[optB86b-vdW] TaRu7 (Fm-3m): density of states within about 0.2 eV of the Fermi energy = 0.942 states/eV per atom